[MACE-MPA-0 (machine-learned potential)] GeCu2O4 [C2/c] (remark: doubtful: it relaxed to a cell whose proportions differ from the given one's by over 8%): cell volume = 340.7 Å³, number of formula units Z = 4
[DFT-r2SCAN] Sc2Zr2FeRuCo2 [I4mm]: cell volume = 253.3 Å³, number of atoms in the cell = 16, volume per atom = 15.83 Å³